{"formula": "BiS3Ti", "sg": "Pnma", "xc": "r2SCAN+rVV10", "Ti local moment [μB]": 0.70}
{"formula": "hexagonal ZnO (10-10)/cubic HfO2 (111) interface", "xc": "r2SCAN+rVV10", "W_sep [J m⁻²]": 1.39, "minimum interfacial distance [Å]": 1.93, "interface dipole potential step ΔV [eV]": -0.30}
{"formula": "Tl2Zn(SO4)2·6H2O", "sg": "P21/c", "case": "(001) surface, ending in H (out of OH2) over half a plane of H, OH (out of OH2), 2 O, H, Tl, O, SH, O, O, H, ZnO2, H, O, O, SH, O, Tl, H, 2 O, OH2, 2 H, OH2 and 2 O, from the bulk band edges", "xc": "HSE06", "surface electron affinity (EA) [eV]": 1.31}
{"formula": "δ-O7Si2Y2", "sg": "Pnma", "case": "electron carriers", "xc": "HSE06+SOC", "peak τ-scaled power factor σS²/τ at 300 K [×10¹⁰ W/(m K² s)]": 2.8, "peak τ-scaled power factor σS²/τ at 600 K [×10¹⁰ W/(m K² s)]": 8.0, "peak τ-scaled power factor σS²/τ at 900 K [×10¹⁰ W/(m K² s)]": 13}
{"formula": "LiPtTi4", "sg": "P4/mmm", "case": "biaxial ε_∥ = -0.8%, (110) plane", "xc": "PBEsol", "lowest zone-center optical phonon frequency (negative if imaginary) [cm-1]": 115.0}
{"formula": "Cu2SiSe3", "sg": "Cc", "xc": "HSE06", "median optical transition energy [eV]": 4.871}
{"formula": "Mg2Mo4NiRh5", "sg": "I4/mmm", "case": "biaxial ε_∥ = -2%, (001) plane", "xc": "r2SCAN", "unit cell dimension a [Å]": 3.857, "lattice parameter c [Å]": 22.77, "crystallographic density D_x [g/cm³]": 9.858, "average nearest-neighbor distance [Å]": 2.681, "min. Ni–1NN distance [Å]": 2.714, "maximum first-shell bond length around nickel [Å]": 2.727}
{"formula": "As4PtSe8Tl2", "sg": "P-1", "case": "temperature: 300", "xc": "Boltzmann equation in r2SCAN+rVV10", "average lattice thermal conductivity at 300 K (r2SCAN+rVV10) [W/m·K]": 0.36, "r2SCAN BTE phonon thermal conductivity κ_ph in the direction of poorest heat conduction at 300 K [W/m·K]": 0.21, "lattice thermal conductivity anisotropy ratio κ_max/κ_min at 300 K (BTE, r2SCAN)": 2.45, "average relative linewidth ⟨Γ/ω⟩ at 300 K from the r2SCAN phonon Boltzmann equation [%]": 4.97, "Wigner coherence term as a fraction of the total lattice thermal conductivity at 300 K (r2SCAN, Boltzmann transport) [%]": 33.83}